Calculated properties

* K2TiCl4F in P4/mmm, #123: r2SCAN+U+rVV10 me* (DOS) 17 m_e, conduction band effective density of states Nc at 300 K 1.8e+21 per cm³, energy difference from the first conduction band to the next with the same spin 0.00 eV, hole eff. mass 38 m_e, mh* (DOS) 15 m_e, Nv at 300 K 1.5e+21 per cm³
* Cs2NaBiBr6 in P21/c: r2SCAN+rVV10 me* (DOS) 0.95 m_e, conduction band effective density of states Nc at 300 K 2.3e+19 per cm³, ΔE to next CB 0.00 eV, hole eff. mass 3.3 m_e, mh* (DOS) 7.4 m_e, Nv at 300 K 5.1e+20 per cm³
* Pb4Sn2Ta2O13 in Imm2, #44: r²SCAN me* (DOS) 0.35 m_e, conduction band effective density of states Nc at 300 K 5.3e+18 per cm³, ΔE to next CB 2.02 eV, hole eff. mass 1.9 m_e, mh* (DOS) 4.5 m_e, Nv at 300 K 2.4e+20 per cm³
* Na3Ce2YSe6 in C2/m, #12: r2SCAN+rVV10 me* (DOS) 3.0 m_e, conduction band effective density of states Nc at 300 K 1.3e+20 per cm³, energy difference from the first conduction band to the next with the same spin 0.02 eV, mh* (DOS) 34 m_e, Nv at 300 K 5e+21 per cm³, energy offset ΔE to the next same-spin valence band 1.53 eV
* FrTl3Cl8 in P-3m1, #164: r2SCAN+rVV10 me* (DOS) 0.59 m_e, conduction band effective density of states Nc at 300 K 1.1e+19 per cm³, ΔE to next CB 0.80 eV, hole eff. mass 11 m_e, mh* (DOS) 10 m_e, Nv at 300 K 8.1e+20 per cm³
* K4PbO4 in P-1: r²SCAN me* (DOS) 0.57 m_e, conduction band effective density of states Nc at 300 K 1.1e+19 per cm³, ΔE to next CB 0.98 eV, hole eff. mass 26 m_e, mh* (DOS) 19 m_e, Nv at 300 K 2e+21 per cm³
* C15H6CuN7S in Pmn21: r2SCAN+rVV10 me* (DOS) 3.1 m_e, conduction band effective density of states Nc at 300 K 1.4e+20 per cm³, ΔE to next CB 0.00 eV, hole eff. mass 2.0 m_e, mh* (DOS) 5.3 m_e, Nv at 300 K 3.1e+20 per cm³
* C16H15BrCl3NO2 in P-1: r2SCAN+rVV10 me* (DOS) 7.6 m_e, conduction band effective density of states Nc at 300 K 5.3e+20 per cm³, ΔE to next CB 0.23 eV, hole eff. mass 41 m_e, mh* (DOS) 11 m_e, Nv at 300 K 9.8e+20 per cm³
* BaCaBe2(BO3)2F2 in P-3c1, #165: r²SCAN me* (DOS) 0.58 m_e, conduction band effective density of states Nc at 300 K 1.1e+19 per cm³, ΔE to next CB 0.44 eV, hole eff. mass 3.7 m_e, mh* (DOS) 8.9 m_e, Nv at 300 K 6.7e+20 per cm³
* Ag2TeO5 in Cc, #9: r²SCAN me* (DOS) 3.6 m_e, conduction band effective density of states Nc at 300 K 1.7e+20 per cm³, ΔE to next CB 0.12 eV, hole eff. mass 5.8 m_e, mh* (DOS) 10 m_e, Nv at 300 K 8e+20 per cm³
* Fr2NaUCl6 in Fm-3m, #225: r2SCAN+U me* (DOS) 0.37 m_e, conduction band effective density of states Nc at 300 K 5.7e+18 per cm³, energy difference from the first conduction band to the next with the same spin 0.04 eV, spin splitting between the conduction band edges 0.05 eV, mh* (DOS) 24 m_e, Nv at 300 K 3e+21 per cm³
* TlSO2Cl in P2_1, #4: r2SCAN+rVV10 me* (DOS) 4.6 m_e, conduction band effective density of states Nc at 300 K 2.5e+20 per cm³, ΔE to next CB 0.09 eV, hole eff. mass 2.7 m_e, mh* (DOS) 5.5 m_e, Nv at 300 K 3.3e+20 per cm³
* Sr4TiMo3O12 in P2/m, #10: r2SCAN+U me* (DOS) 2.6 m_e, conduction band effective density of states Nc at 300 K 1.1e+20 per cm³, energy difference from the first conduction band to the next with the same spin 0.21 eV, hole eff. mass 3.6 m_e, mh* (DOS) 6.0 m_e, Nv at 300 K 3.7e+20 per cm³
* Rb2NaInF6 in Fm-3m, #225: r²SCAN me* (DOS) 0.58 m_e, conduction band effective density of states Nc at 300 K 1.1e+19 per cm³, ΔE to next CB 3.68 eV, hole eff. mass 10 m_e, mh* (DOS) 37 m_e, Nv at 300 K 5.7e+21 per cm³
* NaPbIF2 in Cmcm, #63: r²SCAN me* (DOS) 0.86 m_e, conduction band effective density of states Nc at 300 K 2e+19 per cm³, ΔE to next CB 0.64 eV, hole eff. mass 0.83 m_e, mh* (DOS) 5.0 m_e, Nv at 300 K 2.8e+20 per cm³
* TlBa4SbO8 in Cmmm, #65: r²SCAN me* (DOS) 0.47 m_e, conduction band effective density of states Nc at 300 K 8.2e+18 per cm³, ΔE to next CB 1.83 eV, hole eff. mass 1.7 m_e, mh* (DOS) 2.9 m_e, Nv at 300 K 1.3e+20 per cm³
* NiGa2Se4 in P-3m1, #164: r2SCAN+rVV10 me* (DOS) 0.17 m_e, conduction band effective density of states Nc at 300 K 1.8e+18 per cm³, energy difference from the first conduction band to the next with the same spin 0.17 eV, hole eff. mass 3.7 m_e, mh* (DOS) 7.2 m_e, Nv at 300 K 4.8e+20 per cm³
* Pb2TeI2 in P-3m1, #164: r2SCAN+rVV10 me* (DOS) 0.40 m_e, conduction band effective density of states Nc at 300 K 6.3e+18 per cm³, ΔE to next CB 0.55 eV, hole eff. mass 0.53 m_e, mh* (DOS) 0.52 m_e, Nv at 300 K 9.4e+18 per cm³
* Tl2CaGeCl6 in R-3, #148: r2SCAN+rVV10 me* (DOS) 1.2 m_e, conduction band effective density of states Nc at 300 K 3.5e+19 per cm³, ΔE to next CB 0.17 eV, hole eff. mass 1.6 m_e, mh* (DOS) 1.4 m_e, Nv at 300 K 4.3e+19 per cm³
* LiPuSe2 in R-3m: r²SCAN me* (DOS) 20 m_e, conduction band effective density of states Nc at 300 K 2.2e+21 per cm³, energy difference from the first conduction band to the next with the same spin 0.00 eV, spin splitting between the conduction band edges 1.13 eV, hole eff. mass 0.52 m_e, mh* (DOS) 0.53 m_e
* K2LiReO4 in I-4, #82: r²SCAN me* (DOS) 8.0 m_e, conduction band effective density of states Nc at 300 K 5.7e+20 per cm³, ΔE to next CB 0.22 eV, hole eff. mass 7.0 m_e, mh* (DOS) 16 m_e, Nv at 300 K 1.6e+21 per cm³
* Ca9Y3Co4O24 in P1, #1: r2SCAN+U me* (DOS) 8.0 m_e, conduction band effective density of states Nc at 300 K 5.7e+20 per cm³, energy difference from the first conduction band to the next with the same spin 0.05 eV, spin splitting between the conduction band edges 0.70 eV, hole eff. mass 9.0 m_e, mh* (DOS) 6.4 m_e
* Cs3AgS2 in R-3c: r2SCAN+rVV10 me* (DOS) 0.46 m_e, conduction band effective density of states Nc at 300 K 7.9e+18 per cm³, ΔE to next CB 0.91 eV, hole eff. mass 2.8 m_e, mh* (DOS) 4.0 m_e, Nv at 300 K 2e+20 per cm³
* Mg(NH3)2Br2 in Pnma, #62: r2SCAN+rVV10 me* (DOS) 0.35 m_e, conduction band effective density of states Nc at 300 K 5.3e+18 per cm³, ΔE to next CB 1.25 eV, hole eff. mass 1.7 m_e, mh* (DOS) 1.6 m_e, Nv at 300 K 5.1e+19 per cm³